With r2SCAN+U+rVV10, we obtain for MnGa2Br2Cl6 in C2/m a unit cell volume (22 atoms) of 602.8 Å³.
With r2SCAN+rVV10, we obtain for Sr3Ni4 in P-3m1 a unit cell volume of 359.1 Å³ and a number of atoms in the cell of 14.
With r2SCAN, we obtain for Ta6FeAlGa in P-6 a unit cell volume of 149.0 Å³ and a number of atoms in the cell of 9.
With HSE06, we obtain for ZnAu5La in I-4m2, no. 119 a unit cell volume of 276.0 Å³ and a number of atoms in the cell of 14.
Calculations on Au4SnGeSb2 in Imma with PBEsol yield a unit cell volume (32 atoms) of 692.5 Å³.
With r2SCAN, we obtain for Ti2Ni-type PdMg2 a unit cell volume of 1728 Å³ and a number of atoms in the cell of 96.
Calculations on GaFe3O6 in Pna21, no. 33 with r2SCAN+U yield a unit cell volume (40 atoms) of 424.0 Å³ and a volume per atom of 10.60 Å³.
With PET-OMat-S (machine-learned potential), we obtain for MgSiN2 in P3m1, no. 156 a unit cell volume of 44.39 Å³ and a number of formula units Z of 1.
Calculations on Hg2Zn2SeTe3 in P3m1, no. 156 with LDA yield a unit cell volume of 233.2 Å³ and a number of atoms in the cell of 8.
With MACE-MPA-0 (machine-learned potential), we obtain for PdPtFe4 in F-43m, no. 216 a unit cell volume (24 atoms) of 314.6 Å³.
Calculations on Sc4Si3GeO14 in R-3m with HSE06 yield a unit cell volume (hexagonal axes) of 615.0 Å³ and a number of formula units Z of 3.
Calculations on Ba2PtCuSb2 in P-6m2 with HSEsol yield a unit cell volume (Z = 1) of 172.1 Å³ and a volume per atom of 28.69 Å³.
Calculations on Mn5W2SiB2 in P4/mbm, no. 127 with r2SCAN yield a unit cell volume of 212.2 Å³, a number of formula units Z of 2 and a volume per atom of 10.61 Å³.
With r2SCAN+D3(BJ), we obtain for BeRbK3Sb2 in R3m, no. 160 a unit cell volume (hexagonal axes) of 850.7 Å³ and a number of atoms in the cell of 21.
With r2SCAN, we obtain for InMgSbTe in Pmn21, no. 31 a unit cell volume of 277.2 Å³ and a number of formula units Z of 2.
Calculations on Cu4AuHgSb2S8 in Amm2, no. 38 with PET-OMat-S (machine-learned potential) yield a unit cell volume (Z = 2) of 697.3 Å³.
With PET-OMat-S (machine-learned potential), we obtain for Ag2MnPbSe4 in I-42m a unit cell volume (Z = 2) of 449.8 Å³ and a volume per atom of 28.11 Å³.
Calculations on GaAl3Pd4 in Im-3m, no. 229 with MACE-MPA-0 (machine-learned potential) yield a unit cell volume (16 atoms) of 231.3 Å³.
Calculations on TiHf3N4 in R-3m, no. 166 with PET-MAD-S 1.6 (machine-learned potential) yield a unit cell volume (hexagonal axes, 24 atoms) of 267.1 Å³.
Calculations on Ga6TiNb in C2/m, no. 12 with PBE yield a unit cell volume (16 atoms) of 257.5 Å³.
With r2SCAN, we obtain for Ir5Sc3B2 in P4/mbm, no. 127 a unit cell volume of 279.4 Å³ and a number of atoms in the cell of 20.
With r2SCAN+U, we obtain for NaTi(HPO4)(PO4) in Pc a unit cell volume of 289.6 Å³ and a number of formula units Z of 2.
Calculations on Sc2AgZn in Fm-3m with r2SCAN yield a unit cell volume (16 atoms) of 308.5 Å³.
Calculations on GeTa2O6 in C2/c, no. 15 with r2SCAN+rVV10 yield a unit cell volume (36 atoms) of 455.0 Å³.